## NbPtSi (P4/nmm)
DFT-LDA results
unit cell volume: 90.68 Å³
number of atoms in the cell: 6
volume per atom: 15.11 Å³

## BBe₂F₂O₃Rb (R32, rhombohedral)
GGA-PBE results
unit cell volume (hexagonal axes): 355.8 Å³
number of atoms in the cell: 27
volume per atom: 13.18 Å³

## Ag₂SeTe₂ (C2/m, monoclinic)
HISS results
unit cell volume: 262.1 Å³
number of atoms in the cell: 10

## BrClCs₂I₄Pb (I4mm, tetragonal)
r2SCAN meta-GGA results
unit cell volume: 780.2 Å³
number of atoms in the cell: 18

## B₂MgO₆Ti (R3̄, rhombohedral)
MACE-MPA-0 (machine-learned potential) results
unit cell volume (hexagonal axes, 30 atoms): 283.4 Å³

## sphalerite TeZn
r2SCAN meta-GGA results
unit cell volume: 228.5 Å³
number of formula units Z: 4
volume per atom: 28.56 Å³

## OSn₃ (P4/mmm, tetragonal)
GGA-PBEsol results
unit cell volume (4 atoms): 88.88 Å³

## AuBaISr (R3m, rhombohedral)
r²SCAN+rVV10 results
unit cell volume (hexagonal axes, Z = 3): 462.4 Å³